Computed values

| compound | space group | functional | remark | result |
|---|---|---|---|---|
| CoMo₃B₃ | Cmcm | r2SCAN+rVV10 | - | volume of the conventional unit cell 283.6 Å³; number of formula units Z 4 |
| PbSnAs₂ | R3m | LDA | - | volume of the conventional unit cell (hexagonal axes, Z = 3) 292.2 Å³; volume per atom 24.35 Å³ |
| TlInO2 | Ima2 | r2SCAN+rVV10 | - | volume of the conventional unit cell 289.3 Å³; number of formula units Z 4 |
| MoWS₃Se | Cm | PET-MAD-S 1.6+D3(BJ) (machine-learned potential) | - | volume of the conventional unit cell (12 atoms) 221.0 Å³ |
| C₁₅H₁₁FN₂O₃S | P1̄ | r2SCAN+rVV10 | - | volume of the conventional unit cell 660.0 Å³; number of atoms in the cell 66 |
| SnZn3SSe3 | Pmm2 | PBEsol | - | volume of the conventional unit cell (Z = 1) 195.0 Å³; volume per atom 24.37 Å³ |
| PtSrO₃ | R3̄ | PBEsol | - | volume of the conventional unit cell (hexagonal axes) 416.2 Å³; number of atoms in the cell 30 |
| Sc₂Te₂S | C2/c | r2SCAN+rVV10 | - | volume of the conventional unit cell 1060 Å³; number of atoms in the cell 40 |
| Ru₆ReSc₄As₆ | Im3̄m | r2SCAN | - | volume of the conventional unit cell (34 atoms) 533.1 Å³; volume per atom 15.68 Å³ |
| Mo₂W₅Ta | I4/mmm | r2SCAN | - | volume of the conventional unit cell (Z = 2) 256.7 Å³; volume per atom 16.05 Å³ |
| Sb₂STe₂ | R3̄m | rVV10 | - | volume of the conventional unit cell (hexagonal axes) 464.6 Å³; number of formula units Z 3 |
| V₂SiS₄ | Pnma | r2SCAN+rVV10 | - | volume of the conventional unit cell 510.7 Å³; number of formula units Z 4; volume per atom 18.24 Å³ |
| SnGeTe₂ | Cm | PBE | - | volume of the conventional unit cell (16 atoms) 492.0 Å³; volume per atom 30.75 Å³ |
| C | R3̄m | rVV10 | - | volume of the conventional unit cell (hexagonal axes, 12 atoms) 109.0 Å³ |
| ZrTi₂N₃ | I4/mmm | PBEsol | - | volume of the conventional unit cell 123.4 Å³; number of atoms in the cell 12 |
| HgRuSrH₆ | R3m | PET-OMat-S+D3(BJ) (machine-learned potential) | - | volume of the conventional unit cell (hexagonal axes) 297.9 Å³; number of formula units Z 3 |
| IrCoTi₂La | Cmcm | PBEsol | - | volume of the conventional unit cell 364.9 Å³; number of formula units Z 4 |
| Sr₅BaO₆ | P6̄2m | mBEEF | - | volume of the conventional unit cell (12 atoms) 214.0 Å³ |
| SrZnO2 | Pna21 | MACE-MPA-0 (machine-learned potential) | - | volume of the conventional unit cell 262.2 Å³; number of atoms in the cell 16 |
| OsB₂ | R3̄m | r2SCAN | - | volume of the conventional unit cell (hexagonal axes) 81.09 Å³; number of atoms in the cell 9 |
| Ru₃Co | P4/mmm | PBEsol | - | volume of the conventional unit cell 50.28 Å³; number of atoms in the cell 4; volume per atom 12.57 Å³ |
| CsSiTe3 | P-1 | PET-OMat-S+D3(BJ) (machine-learned potential) | - | volume of the conventional unit cell (10 atoms) 378.0 Å³ |
| In4NSb3 | Pmm2 | r2SCAN+SOC | - | volume of the conventional unit cell 232.5 Å³; number of formula units Z 1 |
| LaPtAlGe | Cmcm | PBEsol | - | volume of the conventional unit cell 329.4 Å³; number of atoms in the cell 16; volume per atom 20.58 Å³ |
| BiCsF₄ | R3̄m | PET-OMAD-S (machine-learned potential) | - | volume of the conventional unit cell (hexagonal axes) 351.5 Å³; number of atoms in the cell 18; volume per atom 19.53 Å³ |
| HfMgO₃ | Cmcm | HSE06 | - | volume of the conventional unit cell (Z = 4) 221.8 Å³ |
| rock-salt GeS | Fm-3m | LDA | - | volume of the conventional unit cell 148.3 Å³; number of atoms in the cell 8 |
| Ca5Ge2HI | I4/mcm | r2SCAN | - | volume of the conventional unit cell (Z = 4) 981.4 Å³ |
| Cd3Br4Cl2 | P-1 | r2SCAN+D3(BJ) | - | volume of the conventional unit cell (9 atoms) 249.1 Å³ |
| FeCrNa₆Si₂C₂O₁₄ | Pm | MACE-MPA-0 (machine-learned potential) | not the ground state | volume of the conventional unit cell 314.7 Å³; number of formula units Z 1; volume per atom 12.10 Å³ |
| SrNiSn3 | I4mm | HSE06 | - | volume of the conventional unit cell 244.1 Å³; number of atoms in the cell 10; volume per atom 24.41 Å³ |
| SnNiCuPd | Pmn2₁ | PBE | - | volume of the conventional unit cell (Z = 2) 117.3 Å³ |